First-principles data

| Compound | Symmetry | Functional | Magnetic moment [μB/formula unit] |
|---|---|---|---|
| MnSeO3 | Pnma | r²SCAN+U+rVV10 | 0.00 |